DFT results

We ran HSE06 on monoclinic ordered Rb1.5K0.5NpSe3 (space group C2/m) and found that its calculated least direct gap is 1.91 eV.

We ran r2SCAN+rVV10 on tetragonal TaP(001) on rhombohedral Ga2O3(01-12) and found that its shortest distance across is 2.07 Å.